Calculated properties

Lu2NiMnO6 (P21/c) by r2SCAN+U → mean spins with what they induce (Ni) 2 μB, mean spins with what they induce (Mn) 3 μB
SrY2IrO6 (P21/c, monoclinic) by DFT (r2SCAN) → mean spins with what they induce (Ir) 1 μB